Task: estimate the DFT-r2SCAN result for Na₄Li₅(BO₃)₃ in C2/c, monoclinic.
Answer: rms atomic displacement of sodium per Cartesian direction at 298 K 0.125 angstrom, rms atomic displacement of lithium per Cartesian direction at 298 K 0.111 angstrom, rms atomic displacement of boron per Cartesian direction at 298 K 0.085 angstrom and rms atomic displacement of oxygen per Cartesian direction at 298 K 0.105 angstrom

Task: estimate the r2SCAN+U result for KMnPO3F3 in P21/c.
Answer: rms atomic displacement of potassium per Cartesian direction at 298 K 0.134 angstrom, rms atomic displacement of manganese per Cartesian direction at 298 K 0.088 angstrom, rms atomic displacement of phosphorus per Cartesian direction at 298 K 0.087 angstrom, rms atomic displacement of oxygen per Cartesian direction at 298 K 0.114 angstrom and rms atomic displacement of fluorine per Cartesian direction at 298 K 0.123 angstrom

Q: What does r2SCAN+U give for CoVO3 in P-1?
A: The rms atomic displacement of cobalt per Cartesian direction at 298 K is 0.070 angstrom, the rms atomic displacement of vanadium per Cartesian direction at 298 K is 0.062 angstrom and the rms atomic displacement of oxygen per Cartesian direction at 298 K is 0.074 angstrom.

Task: estimate the r2SCAN+U result for NaMo₂(PO₄)₃ in C2, monoclinic.
Answer: rms atomic displacement of sodium per Cartesian direction at 298 K 0.145 angstrom, rms atomic displacement of molybdenum per Cartesian direction at 298 K 0.064 angstrom, rms atomic displacement of phosphorus per Cartesian direction at 298 K 0.068 angstrom and rms atomic displacement of oxygen per Cartesian direction at 298 K 0.108 angstrom

Q: What does DFT-r2SCAN give for PdAu₂O₄ in P4/ncc, tetragonal?
A: The rms atomic displacement of palladium per Cartesian direction at 298 K is 0.063 angstrom, the rms atomic displacement of gold per Cartesian direction at 298 K is 0.064 angstrom and the rms atomic displacement of oxygen per Cartesian direction at 298 K is 0.087 angstrom.

Q: What does DFT-r2SCAN give for ZrTaC₂ in R3̄m, rhombohedral?
A: The rms atomic displacement of zirconium per Cartesian direction at 298 K is 0.051 angstrom, the rms atomic displacement of tantalum per Cartesian direction at 298 K is 0.053 angstrom and the rms atomic displacement of carbon per Cartesian direction at 298 K is 0.059 angstrom.

Task: estimate the DFT-r2SCAN result for Ti₃NbN₄ in Pm3̄m, cubic.
Answer: rms atomic displacement of titanium per Cartesian direction at 298 K 0.064 angstrom, rms atomic displacement of niobium per Cartesian direction at 298 K 0.059 angstrom and rms atomic displacement of nitrogen per Cartesian direction at 298 K 0.059 angstrom

Q: What does DFT-r2SCAN give for Ba₃GdRu₂O₉ in P6₃/mmc, hexagonal?
A: The rms atomic displacement of barium per Cartesian direction at 298 K is 0.097 angstrom, the rms atomic displacement of gadolinium per Cartesian direction at 298 K is 0.063 angstrom, the rms atomic displacement of ruthenium per Cartesian direction at 298 K is 0.060 angstrom and the rms atomic displacement of oxygen per Cartesian direction at 298 K is 0.103 angstrom.

Task: estimate the DFT-r2SCAN result for NdPS in Pnma, orthorhombic.
Answer: rms atomic displacement of neodymium per Cartesian direction at 298 K 0.075 angstrom, rms atomic displacement of phosphorus per Cartesian direction at 298 K 0.085 angstrom and rms atomic displacement of sulfur per Cartesian direction at 298 K 0.079 angstrom

Q: What does DFT-r2SCAN give for Sc₂Ni in Fd3̄m, cubic?
A: The rms atomic displacement of scandium per Cartesian direction at 298 K is 0.112 angstrom and the rms atomic displacement of nickel per Cartesian direction at 298 K is 0.149 angstrom.

Task: estimate the DFT-r2SCAN result for Y3CuSiSe7 in P63.
Answer: rms atomic displacement of yttrium per Cartesian direction at 298 K 0.098 angstrom, rms atomic displacement of copper per Cartesian direction at 298 K 0.123 angstrom, rms atomic displacement of silicon per Cartesian direction at 298 K 0.087 angstrom and rms atomic displacement of selenium per Cartesian direction at 298 K 0.092 angstrom

Q: What does r2SCAN+rVV10 give for elpasolite Cs₂LiLuCl₆?
A: The rms atomic displacement of cesium per Cartesian direction at 298 K is 0.144 angstrom, the rms atomic displacement of lithium per Cartesian direction at 298 K is 0.177 angstrom, the rms atomic displacement of lutetium per Cartesian direction at 298 K is 0.104 angstrom and the rms atomic displacement of chlorine per Cartesian direction at 298 K is 0.142 angstrom.